formula & space group & system & functional & net magnetization [μ_B/atom] \\
\hline
Gd$_6$As$_2$P$_3$Te & C2/m & - & HSE06 & 3.53 \\
La8BiSe7 & Fm-3m & - & r2SCAN & 0.00 \\
Co-Ni-Cu compound CoNiCu$_2$ & P$\bar{6}$m2 & (11$\bar{2}$0) surface plane, 7.4 Å film & LDA & 0.50 \\
LaRuBN & P4/nmm & - & r2SCAN & 0.00 \\